Computed values

* A15 Nb3Pt [No. 223]: PBEsol density of states within about 0.4 eV of the Fermi level 1.083 states/eV per atom, shear modulus (Hill average) 90.17 GPa, Young's modulus (Hill average) 238.7 GPa, elastic constant C11 411.9 GPa, elastic constant C12 131.8 GPa, elastic constant C44 66.66 GPa
* Er4Co3Ga16 [No. 123]: r2SCAN unscreened plasma energy of free electrons 2.76 eV, least unscreened plasma energy over polarisations 1.59 eV, lowest plasmon 14.91 eV, sunlight absorbed by an opaque piece 41 %, daylight through a 10 nm film 15 %, width of hyperbolic range 0.00 eV
* Ir2CuInB [P4/mmm]: r2SCAN unscreened plasma energy of free electrons 4.62 eV, least unscreened plasma energy over polarisations 3.79 eV, lowest plasmon 10.02 eV, sunlight absorbed by an opaque piece 53 %, daylight through a 10 nm film 31 %, width of hyperbolic range 0.16 eV
* HgCdTe2 [No. 160]: r2SCAN+rVV10 shear modulus 13 GPa, Young's modulus 36 GPa
* Sc4NiB6 [Cmmm]: r2SCAN magnetic moment 0.00 μB per atom
* NbCo2Ag [No. 225]: WC density of states within about 0.2 eV of the Fermi level 0.465 states/eV per atom, mean Fermi velocity 3.256 10⁵ m/s
* UHSeI [No. 160]: r2SCAN+rVV10 energy above hull 48 meV/atom, cohesive energy 4.22 eV/atom, density 7.74 g/cm³, formation energy with spin-orbit coupling -1.106 eV/atom
* Pb3SnSe4 [No. 12]: r2SCAN volume 28.9 Å³ per atom
* La3ZnAlSe7 [No. 173]: HSE06 calculated band gap 2.67 eV
* GaCrAsO6 [No. 102]: r2SCAN + SOC orbital moments (spins along c, Cr) -0.027 μB
* Ag6SnSO8 [No. 141], -1% biaxial strain in the (110) plane: HSE06 calculated smallest direct gap 0.507 eV
* LiSrMgSn2 [No. 119]: r2SCAN electrons per atom (filled shells, Sn 5s) 1.6, band centre from the Fermi level (filled shells, Sn 5s) -7.35 eV, electrons per atom (filled shells, Sn 5p) 3.8, band centre from the Fermi level (filled shells, Sn 5p) -1.90 eV
* Ag2AlSnSe4 [No. 82]: r2SCAN+rVV10 field gradient Vzz (Al) 0.26 ×10²¹ V/m², field gradient's asymmetry (Al) 0.00, quadrupole coupling size (Al) 0.928 MHz, highest NQR line (Al) 0.278 MHz, field gradient Vzz (Sn) -1.98 ×10²¹ V/m², field gradient's asymmetry (Sn) 0.00
* titanium aluminum carbide 312 (0001) [P63/mmc]/hafnium silicate (101) [I41/amd] stack: r2SCAN+rVV10 with HSE06 band edges (remark: this method failed a lab check: a barrier's change between two metals on one substrate) electron barrier 2.27 eV, hole barrier 5.02 eV
* murdochite-type Ni6MnO8 [Fm-3m]: HSE06 sizes of the largest moments within atomic spheres (Mn) 2.68 μB, sizes of the largest moments within atomic spheres (Ni) 1.69 μB
* BaLa2Se4 [No. 122]: r2SCAN+rVV10 bulk modulus 58 GPa
* Y5SiBi4 [No. 87]: r2SCAN+rVV10 absorption of a small sphere in water (400 to 700 nm) 13 μm²/μm³, absorption of a small sphere in water (700 to 1350 nm) 9.1 μm²/μm³
* Sr9LaNi5O20 [No. 79]: r2SCAN+U density 5.69 g/cm³, energy above competing phases 17 meV/atom, states at Fermi level 0.39 per eV per atom
* C6H8KNO4 [No. 15]: r2SCAN+rVV10 energy above hull 360 meV/atom, cohesive energy 4.52 eV/atom, density 1.65 g/cm³
* MgNi2TeO6 [No. 14]: r2SCAN+U rms displacement at 298 K (Te, a) 0.047 Å, rms displacement at 298 K (Te, b) 0.052 Å, rms displacement at 298 K (Te, c) 0.051 Å, rms displacement at 298 K (O, a) 0.069 Å, rms displacement at 298 K (O, b) 0.072 Å, rms displacement at 298 K (O, c) 0.073 Å
* ZrVCo [No. 74]: r2SCAN mean spins within spheres (Co) 0.46 μB
* SeO2 [No. 135]: r2SCAN+D3(BJ) (remark: without LO-TO splitting) highest zone-center phonon 943 cm⁻¹
* CaMg14ZnO16 [No. 123]: r2SCAN electron Frohlich coupling 1.83, electron polaron binding 155 meV, electron polaron mass 0.53 m_e, hole Frohlich coupling 5.37, mean longitudinal polar phonon 83 meV
* CaNiZn [No. 12]: r2SCAN absorption of a small sphere in water (400 to 700 nm) 23 μm²/μm³, absorption of a small sphere in water (700 to 1350 nm) 6.9 μm²/μm³